monoclinic Ba4Sr11Ge6N10 in C2/m, No. 12 was studied in a learned potential, on a structure that the potential relaxed and DFT didn't, where its volume by a learned potential, on a structure that it relaxed and DFT didn't equals 23.99 Å³ per atom, its formation energy by a learned potential, on a structure that it relaxed and DFT didn't equals -0.628 eV per atom and its energy above rivals by a learned potential, on a structure that it relaxed and DFT didn't equals 92 meV per atom.